monoclinic Co1 Cr1 O4 Pt2 (C2/m) | DFT (PBEsol) (remark: doubtful; another spin order may be lower) | net magnetic moment: 2.98 μB per formula unit
monoclinic Co2 Ir1 (Cm) | r2SCAN meta-GGA | net magnetic moment: 4.33 μB per formula unit
orthorhombic Sb1 Te3 W2 (Pmn21) | r2SCAN+rVV10 | net magnetic moment: 0.00 μB per formula unit
monoclinic Mg3 P4 Y2 (P21/c) | r2SCAN+rVV10 | net magnetic moment: 0.00 μB per formula unit
V2CoRu (P4/mmm) | HSEsol (remark: another spin order may be lower) | net magnetic moment: 2.98 μB per formula unit
tetragonal As2 O1 S2 (P4/nmm) | r2SCAN+rVV10 | net magnetic moment: 0.00 μB per formula unit
monoclinic Cr3 N2 (C2/m) | r2SCAN meta-GGA | net magnetic moment: 0.00 μB per formula unit
α-B2O3 | r2SCAN+U | net magnetic moment: 0.00 μB per formula unit